Calculated properties

Compound, Symmetry, System, Theory, Remark, Result
Y4Te3Se4, C2/m, holes, r2SCAN + SOC, -, Seebeck coefficient at 900 K (doping 1e+18 per cm³) 736 μV/K; Seebeck coefficient at 900 K (doping 1e+19 per cm³) 542 μV/K; Seebeck coefficient at 900 K (doping 1e+20 per cm³) 344 μV/K; Seebeck coefficient at 900 K (doping 1e+21 per cm³) 150 μV/K
Ca2HfZrN4, P2/m, electrons, HSE06 + SOC, -, Seebeck coefficient at 900 K (doping 1e+18 per cm³) -616 μV/K; Seebeck coefficient at 900 K (doping 1e+19 per cm³) -419 μV/K; Seebeck coefficient at 900 K (doping 1e+20 per cm³) -227 μV/K; Seebeck coefficient at 900 K (doping 1e+21 per cm³) -79 μV/K
Y₃MgAlS₇, P6₃, mobile electrons, HSE06 + SOC, -, Seebeck coefficient at 900 K (doping 1e+18 per cm³) -746 μV/K; Seebeck coefficient at 900 K (doping 1e+19 per cm³) -548 μV/K; Seebeck coefficient at 900 K (doping 1e+20 per cm³) -349 μV/K; Seebeck coefficient at 900 K (doping 1e+21 per cm³) -150 μV/K
rutile SnO₂, -, mobile electrons, HSE06 + SOC, -, Seebeck coefficient at 900 K (doping 1e+18 per cm³) -449 μV/K; Seebeck coefficient at 900 K (doping 1e+19 per cm³) -255 μV/K; Seebeck coefficient at 900 K (doping 1e+20 per cm³) -95 μV/K
Cu₂CdGeSe₄, Pc, mobile electrons, r2SCAN + SOC, "The undoped crystal's own electrons and holes change the coefficient by 10 μV/K or more up to 10¹⁸ per cm³ at 600 K and up to 10¹⁹ at 900 K, and the second set's often at heavier doping and lower temperature too. Those values hang on the gap, and on giving electrons and holes the same relaxation time. r2SCAN usually makes a gap too narrow. HSE06 gives these bands a gap of 0.85 eV", Seebeck coefficient at 900 K (doping 1e+18 per cm³) -127 μV/K; Seebeck coefficient at 900 K (doping 1e+19 per cm³) -141 μV/K; Seebeck coefficient at 900 K (doping 1e+20 per cm³) -121 μV/K
SrHfV2O8, C2/m, holes, HSE06 + SOC, -, Seebeck coefficient at 900 K (doping 1e+18 per cm³) 782 μV/K; Seebeck coefficient at 900 K (doping 1e+19 per cm³) 584 μV/K; Seebeck coefficient at 900 K (doping 1e+20 per cm³) 386 μV/K; Seebeck coefficient at 900 K (doping 1e+21 per cm³) 196 μV/K
Ga₂SnTe, I-42d, p-type carriers, HSE06 + SOC, -, Seebeck coefficient at 900 K (doping 1e+18 per cm³) 168 μV/K; Seebeck coefficient at 900 K (doping 1e+19 per cm³) 382 μV/K; Seebeck coefficient at 900 K (doping 1e+20 per cm³) 210 μV/K; Seebeck coefficient at 900 K (doping 1e+21 per cm³) 90 μV/K
Mg(NO₃)₂·2H₂O, P2₁/c, mobile electrons, HSE06 + SOC, -, Seebeck coefficient at 900 K (doping 1e+18 per cm³) -795 μV/K; Seebeck coefficient at 900 K (doping 1e+19 per cm³) -596 μV/K; Seebeck coefficient at 900 K (doping 1e+20 per cm³) -398 μV/K; Seebeck coefficient at 900 K (doping 1e+21 per cm³) -200 μV/K
ZnInAlSe₄, I-4, mobile electrons, r2SCAN + SOC, -, Seebeck coefficient at 900 K (doping 1e+18 per cm³) -444 μV/K; Seebeck coefficient at 900 K (doping 1e+19 per cm³) -254 μV/K; Seebeck coefficient at 900 K (doping 1e+20 per cm³) -121 μV/K
α-Zr₂N₂S, -, mobile electrons, HSE06 + SOC, -, Seebeck coefficient at 900 K (doping 1e+18 per cm³) -591 μV/K; Seebeck coefficient at 900 K (doping 1e+19 per cm³) -394 μV/K; Seebeck coefficient at 900 K (doping 1e+20 per cm³) -205 μV/K; Seebeck coefficient at 900 K (doping 1e+21 per cm³) -65 μV/K
huntite-type DyAl₃(BO₃)₄, -, mobile electrons, HSE, -, Seebeck coefficient at 900 K (doping 1e+18 per cm³) -773 μV/K; Seebeck coefficient at 900 K (doping 1e+19 per cm³) -574 μV/K; Seebeck coefficient at 900 K (doping 1e+20 per cm³) -376 μV/K; Seebeck coefficient at 900 K (doping 1e+21 per cm³) -175 μV/K
CaSn₄Se₅, Immm, p-type carriers, r2SCAN + SOC, "The undoped crystal's own electrons and holes change the coefficient by 10 μV/K or more up to 10¹⁸ per cm³ at 300 K, up to 10¹⁹ at 600 K and up to 10¹⁹ at 900 K, and the second set's often at heavier doping and lower temperature too. Those values hang on the gap, and on giving electrons and holes the same relaxation time. r2SCAN usually makes a gap too narrow. HSE06 gives these bands a gap of 0.23 eV", Seebeck coefficient at 900 K (doping 1e+18 per cm³) 51 μV/K; Seebeck coefficient at 900 K (doping 1e+19 per cm³) 109 μV/K; Seebeck coefficient at 900 K (doping 1e+20 per cm³) 154 μV/K
Ba₂SiSe₄, P2₁/m, p-type carriers, r2SCAN + SOC, -, Seebeck coefficient at 900 K (doping 1e+18 per cm³) 695 μV/K; Seebeck coefficient at 900 K (doping 1e+19 per cm³) 496 μV/K; Seebeck coefficient at 900 K (doping 1e+20 per cm³) 301 μV/K; Seebeck coefficient at 900 K (doping 1e+21 per cm³) 122 μV/K